Task: estimate the r2SCAN+D4 result for ZnBaP2O7 (P-1).
Answer: unit-cell volume 283.8 Å³ and number of atoms in the cell 22

Q: What does r2SCAN+rVV10 give for ZnInTe (zinc indium telluride) (Pnma)?
A: The unit-cell volume is 320.4 Å³ and the number of formula units Z is 4.

Task: estimate the LDA result for CuAu-type GaInP2.
Answer: unit-cell volume 88.49 Å³, number of formula units Z 1 and volume per atom 22.12 Å³

Task: estimate the HSE06 result for BaNb6O16 (barium niobium oxide) (Amm2).
Answer: unit-cell volume 600.1 Å³, number of formula units Z 2 and volume per atom 13.04 Å³

Task: estimate the r2SCAN result for Li8CeC (lithium cerium carbide) (P4/nmm).
Answer: unit-cell volume 410.6 Å³, number of formula units Z 2 and volume per atom 20.53 Å³

Q: What does LAK give for Ca2BeN2 (calcium beryllium nitride) (I4/mmm)?
A: The unit-cell volume (Z = 2) is 147.3 Å³.

Q: What does PBEsol give for L10 FeNi (P4/mmm)?
A: The unit-cell volume is 21.55 Å³ and the number of formula units Z is 1.

Q: What does SOGGA give for LaMoN2 (P4/mmm)?
A: The unit-cell volume is 55.25 Å³ and the number of formula units Z is 1.

Q: What does TM give for NaLiNb2S4 (sodium lithium niobium sulfide) (P-3m1)?
A: The unit-cell volume (8 atoms) is 131.7 Å³.

Task: estimate the HSEsol result for AlKSiS4 (I-4).
Answer: unit-cell volume (Z = 2) 357.7 Å³ and volume per atom 25.55 Å³

Q: What does PBEsol give for VCrAs2 (vanadium chromium arsenide) (Pmc21)?
A: The unit-cell volume is 113.1 Å³ and the number of atoms in the cell is 8.

Q: What does SevenNet-0 (machine-learned potential) give for PbSrTi2O6 (P4/mmm)?
A: The unit-cell volume is 123.9 Å³ and the number of formula units Z is 1.